DFT results

Calculations on the Y-Zr-Zn compound YZrZn₂ [P4/mmm, no. 123] with PBEsol yield a stiffness matrix element C13 of 74.49 GPa, a stiffness matrix element C33 of 117.2 GPa, a stiffness matrix element C44 of 56.57 GPa, a Drude plasma energy ħω_p averaged over directions of 3.094 eV, a basal-plane Drude plasma energy ħω_p of 3.327 eV and a bare c-axis plasma frequency ω_p,c of 2.563 eV.
Calculations on AlB2-type TaB2 [P6/mmm] with r2SCAN+rVV10 yield a stiffness matrix element C13 of 213.4 GPa, a stiffness matrix element C33 of 466.0 GPa, a stiffness matrix element C44 of 227.3 GPa, a Poisson's ratio (Voigt–Reuss–Hill average) of 0.231, an aggregate compressional wave velocity V_P of 6.973 km s⁻¹ and a polycrystalline shear wave velocity of 4.125 km s⁻¹.
Calculations on the indium gallium aluminum nitride In₂Ga₂AlN₅ [I4̄m2, no. 119] with PBEsol yield a stiffness matrix element C13 of 136.0 GPa, a stiffness matrix element C33 of 230.4 GPa, a stiffness matrix element C44 of 112.0 GPa, a Poisson's ratio (Voigt–Reuss–Hill average) of 0.292, an empirical-model Hv of 12.15 GPa and an aggregate compressional wave velocity V_P of 6.707 km s⁻¹.
With PBEsol, we obtain for Ga₂AlP₂As [I4̄m2, no. 119] a stiffness matrix element C13 of 58.72 GPa, a stiffness matrix element C33 of 122.7 GPa, a stiffness matrix element C44 of 60.02 GPa, a Poisson's ratio (Voigt–Reuss–Hill average) of 0.255, an empirical-model Hv of 7.118 GPa and an aggregate compressional wave velocity V_P of 5.995 km s⁻¹.
Calculations on the magnesium zinc selenide MgZn₃Se₄ [P3m1, no. 156] with PBEsol yield a stiffness matrix element C13 of 36.78 GPa, a stiffness matrix element C33 of 109.4 GPa, a stiffness matrix element C44 of 18.45 GPa, a Poisson's ratio (Voigt–Reuss–Hill average) of 0.327, an aggregate compressional wave velocity V_P of 4.353 km s⁻¹ and a polycrystalline shear wave velocity of 2.208 km s⁻¹.
With PBEsol, we obtain for B11 TiAu [P4/nmm, no. 129] a stiffness matrix element C13 of 133.2 GPa, a stiffness matrix element C33 of 229.2 GPa, a stiffness matrix element C44 of 100.4 GPa, a Poisson's ratio (Voigt–Reuss–Hill average) of 0.309, an aggregate compressional wave velocity V_P of 4.555 km s⁻¹ and a polycrystalline shear wave velocity of 2.397 km s⁻¹.
With rVV10, we obtain for CaAgSeCl [R3̄m, no. 166] a stiffness matrix element C13 of 29.94 GPa, a stiffness matrix element C33 of 31.56 GPa, a stiffness matrix element C44 of 23.08 GPa and a Poisson's ratio (Voigt–Reuss–Hill average) of 0.309.
Calculations on the calcium nitride CaN₂ [I4/mmm, no. 139] with r2SCAN yield a stiffness matrix element C13 of 31.50 GPa, a stiffness matrix element C33 of 345.9 GPa, a stiffness matrix element C44 of 24.61 GPa, a Poisson's ratio (Voigt–Reuss–Hill average) of 0.291, an aggregate compressional wave velocity V_P of 7.190 km s⁻¹ and a polycrystalline shear wave velocity of 3.906 km s⁻¹.
Calculations on the Ti-Pt compound Ti₂Pt [I4/mmm, no. 139] with rev-vdW-DF2 yield a stiffness matrix element C13 of 132.7 GPa, a stiffness matrix element C33 of 221.5 GPa, a stiffness matrix element C44 of 101.2 GPa, a Poisson's ratio (Voigt–Reuss–Hill average) of 0.310, an aggregate compressional wave velocity V_P of 5.132 km s⁻¹ and a polycrystalline shear wave velocity of 2.695 km s⁻¹.
Calculations on CaCdAsCl [R-3m] with rVV10 yield a stiffness matrix element C13 of 32.74 GPa, a stiffness matrix element C33 of 38.98 GPa, a stiffness matrix element C44 of 25.44 GPa and a Poisson's ratio (Voigt–Reuss–Hill average) of 0.297.
Calculations on the Cr-Tl compound Cr₂Tl [I4/mmm, no. 139] with r2SCAN yield a stiffness matrix element C13 of 129.9 GPa, a stiffness matrix element C33 of 190.3 GPa, a stiffness matrix element C44 of 86.32 GPa, a Poisson's ratio (Voigt–Reuss–Hill average) of 0.296, an aggregate compressional wave velocity V_P of 4.840 km s⁻¹ and a polycrystalline shear wave velocity of 2.607 km s⁻¹.
Calculations on TiAl3-type Pd₃In [I4/mmm, no. 139] with HSE12s yield a stiffness matrix element C13 of 142.9 GPa, a stiffness matrix element C33 of 176.5 GPa, a stiffness matrix element C44 of 79.09 GPa, a Poisson's ratio (Voigt–Reuss–Hill average) of 0.364, an aggregate compressional wave velocity V_P of 4.341 km s⁻¹ and a polycrystalline shear wave velocity of 2.009 km s⁻¹.
With r2SCAN, we obtain for ZnInPTe [R3m, no. 160] a stiffness matrix element C13 of 31.43 GPa, a stiffness matrix element C33 of 111.4 GPa, a stiffness matrix element C44 of 23.86 GPa, a Poisson's ratio (Voigt–Reuss–Hill average) of 0.287, an aggregate compressional wave velocity V_P of 4.322 km s⁻¹ and a polycrystalline shear wave velocity of 2.362 km s⁻¹.